First-principles data

Al3 Co1 Ni2 Zr3 (space group P-62m)
functional: GGA-PBEsol
unit cell volume (Z = 1): 139.5 Å³

NiSnSb2 (space group R3m)
functional: PET-OMat-S (machine-learned potential)
cell volume V (hexagonal axes): 345.8 Å³
number of atoms in the cell: 12

Ba2PbTiO5 (space group P4mm)
functional: r²SCANh
unit-cell volume: 140.7 Å³
number of formula units Z: 1

S1 Se1 Ti2 (space group P-6m2)
functional: r²SCAN
conventional cell volume: 63.82 Å³
number of formula units Z: 1
volume per atom: 15.95 Å³

Au4 Hf1 Mg2 Sc1 Sr2 (space group C222)
functional: HSE
unit cell volume (Z = 2): 492.5 Å³

Ag1 Ga1 In1 Mg1 (space group Cm)
functional: OFR2
conventional cell volume (Z = 2): 163.3 Å³
volume per atom: 20.41 Å³

LiZn3 (space group P63/mmc)
functional: MACE-MPA-0 (machine-learned potential)
unit cell volume: 116.0 Å³
number of formula units Z: 2

UPSe (space group P4/nmm)
functional: GGA-PBEsol
unit cell volume (6 atoms): 118.0 Å³
volume per atom: 19.67 Å³

Al4SeS3H4 (space group P1)
functional: HSE06+D3(BJ)
cell volume: 225.7 Å³
number of atoms in the cell: 12

half-Heusler ErPtBi
functional: CHGNet 0.3.0 (machine-learned potential)
unit cell volume: 302.4 Å³
number of atoms in the cell: 12
volume per atom: 25.20 Å³

Ba1 N2 Zn2 (space group Pnma)
functional: r²SCAN
cell volume V (Z = 4): 286.6 Å³

B3 Pr1 Si1 (space group Cmmm)
functional: GGA-PBE
volume of the unit cell (Z = 4): 264.8 Å³
volume per atom: 13.24 Å³

Be1 S1 Se2 Zn2 (space group Imm2)
functional: GGA-PBEsol
unit cell volume: 233.4 Å³
number of formula units Z: 2
volume per atom: 19.45 Å³

Ag1 Br2 I1 (space group C2/m)
functional: GGA-PBEsol
volume of the conventional unit cell: 239.3 Å³
number of atoms in the cell: 8

B2 Br1 La1 O4 (space group P-1)
functional: r²SCAN
unit-cell volume: 226.4 Å³
number of atoms in the cell: 16
volume per atom: 14.15 Å³

Ag1 Ga1 Ge1 O4 (space group I-4)
functional: r²SCAN
unit cell volume: 206.4 Å³
number of atoms in the cell: 14
volume per atom: 14.74 Å³